Q: What does r²SCAN+rVV10 give for RbCuGa2Cl8 (P-3)?
A: The minimum Ga–Cl interatomic distance is 2.19 Å, the minimum Cu–Cl interatomic distance is 2.51 Å and the minimum Rb–Cl interatomic distance is 3.56 Å.

Q: What does r²SCAN give for KPrCr2O8 (P-3m1)?
A: The minimum Cr–O interatomic distance is 1.59 Å, the minimum Pr–O interatomic distance is 2.37 Å and the minimum K–O interatomic distance is 2.88 Å.

Q: What does r²SCAN+rVV10 give for Cr3Nb5Se20 (Pm)?
A: The d_NN(Se–Se) is 2.35 Å, the minimum Nb–Se interatomic distance is 2.43 Å and the minimum Cr–Se interatomic distance is 2.48 Å.

Q: What does r²SCAN give for YRuSn2 (Cmcm)?
A: The minimum Ru–Sn interatomic distance is 2.72 Å and the minimum Y–Ru interatomic distance is 3.02 Å.

Q: What does r²SCAN give for IrPSe (Pbca)?
A: The minimum Ir–P interatomic distance is 2.32 Å and the minimum P–Se interatomic distance is 2.34 Å.

Task: estimate the r²SCAN result for CaLaRh2Al (Imm2).
Answer: minimum Rh–Al interatomic distance 2.50 Å, minimum La–Rh interatomic distance 3.01 Å and minimum Ca–Rh interatomic distance 3.05 Å

Q: What does r²SCAN+rVV10 give for AgTe2 (P6_3/mmc)?
A: The d_NN(Te–Te) is 2.72 Å and the minimum Ag–Te interatomic distance is 2.90 Å.

Task: estimate the r²SCAN+rVV10 result for CsMnAs (P4/nmm).
Answer: minimum Mn–As interatomic distance 2.60 Å and minimum Cs–As interatomic distance 3.54 Å

Task: estimate the r²SCAN result for Ba2MgRh4Sn3 (P-4m2).
Answer: minimum Rh–Sn interatomic distance 2.64 Å, minimum Mg–Rh interatomic distance 2.70 Å and minimum Ba–Rh interatomic distance 3.47 Å

Task: estimate the r²SCAN result for Na3WH8 (I-42m).
Answer: minimum W–H interatomic distance 1.75 Å and minimum Na–H interatomic distance 2.25 Å

Q: What does r²SCAN+rVV10 give for TlAmSe2 (R-3m)?
A: The minimum Am–Se interatomic distance is 2.92 Å and the minimum Tl–Se interatomic distance is 3.30 Å.

Task: estimate the r²SCAN result for Mg14CoZn (Amm2).
Answer: minimum Mg–Co interatomic distance 2.85 Å, minimum Mg–Zn interatomic distance 2.86 Å and d_NN(Mg–Mg) 2.98 Å

Task: estimate the r²SCAN result for K3Ca3IO8 (R-3m).
Answer: minimum I–O interatomic distance 1.90 Å, minimum Ca–O interatomic distance 2.28 Å and minimum K–O interatomic distance 2.72 Å

Task: estimate the r²SCAN result for VCuGa2 (P4/mmm).
Answer: minimum Cu–Ga interatomic distance 2.64 Å and minimum V–Ga interatomic distance 2.64 Å

Task: estimate the r²SCAN+rVV10 result for KOs2O8 (P-1).
Answer: minimum Os–O interatomic distance 1.71 Å and minimum K–O interatomic distance 2.75 Å

Q: What does r²SCAN+rVV10 give for YbRe2O8 (P-3m1)?
A: The minimum Re–O interatomic distance is 1.71 Å and the minimum Yb–O interatomic distance is 2.27 Å.

Task: estimate the r²SCAN result for Ba2Pd(PO4)2 (C2/m).
Answer: minimum P–O interatomic distance 1.51 Å, minimum Pd–O interatomic distance 2.02 Å and minimum Ba–O interatomic distance 2.63 Å

Q: What does r²SCAN+rVV10 give for LaFeC (Fmmm)?
A: The minimum Fe–C interatomic distance is 1.99 Å and the minimum La–C interatomic distance is 2.78 Å.

Q: What does r²SCAN give for Li4Be3(PO4)3I (P-43n)?
A: The minimum P–O interatomic distance is 1.54 Å, the minimum Be–O interatomic distance is 1.62 Å, the minimum Li–O interatomic distance is 1.97 Å and the minimum Li–I interatomic distance is 2.75 Å.

Task: estimate the r²SCAN result for SrMnPuO6 (P-31c).
Answer: minimum Mn–O interatomic distance 1.90 Å, minimum Pu–O interatomic distance 2.06 Å and minimum Sr–O interatomic distance 2.53 Å

Task: estimate the r²SCAN result for La21Fe8Sn7C12 (Fm-3m).
Answer: minimum Fe–C interatomic distance 1.91 Å, minimum La–C interatomic distance 2.63 Å and minimum La–Sn interatomic distance 3.40 Å

Q: What does r²SCAN give for Y2ScRh (Imm2)?
A: The minimum Sc–Rh interatomic distance is 2.63 Å and the minimum Y–Rh interatomic distance is 2.85 Å.

Q: What does r²SCAN give for Hf2CTe (R3m)?
A: The minimum Hf–C interatomic distance is 2.30 Å and the minimum Hf–Te interatomic distance is 2.92 Å.

Q: What does r²SCAN+rVV10 give for CsK4AuBi2 (P63/mmc)?
A: The minimum Au–Bi interatomic distance is 2.74 Å, the minimum K–Bi interatomic distance is 3.51 Å and the minimum Cs–Au interatomic distance is 3.52 Å.